Computed values

## Li2PdO2 (space group C2/m)
DFT (PBE) results
unit cell volume: 211.2 Å³
number of formula units Z: 4

## SnCoZr (space group P-62m)
PET-OMat-S (machine-learned potential) results
cell volume V: 159.2 Å³
number of formula units Z: 3

## Al2PdSe4 (space group P-42m)
mBEEF results
unit cell volume (7 atoms): 172.3 Å³

## MgSrO2 (space group P3_121)
DFT (r2SCAN) results
cell volume V: 183.6 Å³
number of atoms in the cell: 12

## Ga2Ir4Ca (space group P4_2/mnm)
DFT (r2SCAN) results
unit cell volume (14 atoms): 231.3 Å³

## CdTeMoO6 (space group P-42_1m)
rev-vdW-DF2 results
unit cell volume (18 atoms): 254.5 Å³
volume per atom: 14.14 Å³

## Zn4Na2O5 (space group C2/m)
DFT (r2SCAN) results
unit cell volume (Z = 2): 265.5 Å³

## IrSe2 (space group Pnma)
vdW-DF2 results
unit-cell volume (24 atoms): 536.9 Å³

## dolomite CaMgC2O6 (space group R-3)
r2SCAN+rVV10 results
volume of the conventional unit cell (hexagonal axes, Z = 3): 315.3 Å³

## Sc4Ca6Li2O11 (space group P-3m1)
DFT (r2SCAN) results
unit cell volume: 293.7 Å³
number of formula units Z: 1

## ZnPd5Pt4 (space group Pmmm)
PET-MAD-S 1.6 (machine-learned potential) results
cell volume V: 149.3 Å³
number of atoms in the cell: 10

## zircon-type VScO4
MS0 results
unit cell volume: 286.7 Å³
number of atoms in the cell: 24
volume per atom: 11.95 Å³

## WO3 (space group I4_1md)
DFT (r2SCAN) results
conventional cell volume (Z = 8): 548.5 Å³

## Mg3STe2 (space group C2/m)
DFT (PBEsol) results
volume of the conventional unit cell: 549.7 Å³
number of formula units Z: 4

## BiTb5Te5 (space group C2/m)
r2SCAN+rVV10 results
volume of the conventional unit cell: 699.8 Å³
number of atoms in the cell: 22

## Mg2SbSe3Br (space group P-3m1)
r2SCAN+rVV10 results
unit cell volume: 415.1 Å³
number of formula units Z: 2

## PbBi (space group R-3m)
DFT (PBE) results
cell volume V (hexagonal axes, 6 atoms): 192.9 Å³

## GdBaCl5 (space group C2/c)
r2SCAN+rVV10 results
conventional cell volume (28 atoms): 716.5 Å³

## SnMgAs2 (space group R3m)
PET-OMat-S (machine-learned potential) results
volume of the conventional unit cell (hexagonal axes, Z = 3): 344.9 Å³

## VPd (space group Pm-3m)
DFT (PBEsol) results
cell volume V: 28.97 Å³
number of atoms in the cell: 2

## TaCrIr6 (space group P4/mmm)
MACE-MPA-0 (machine-learned potential) results
volume of the conventional unit cell (Z = 1): 117.3 Å³

## PbZrO2Se (space group P4/mmm)
DFT (PBEsol) results
volume of the conventional unit cell: 92.89 Å³
number of atoms in the cell: 5
volume per atom: 18.58 Å³

## Cd2Ti4N (space group Fd-3m)
r2SCAN+rVV10 results
cell volume V (112 atoms): 1723 Å³
volume per atom: 15.38 Å³

## LaSiO3F (space group P-62m)
DFT (PBEsol) results
unit cell volume (18 atoms): 243.2 Å³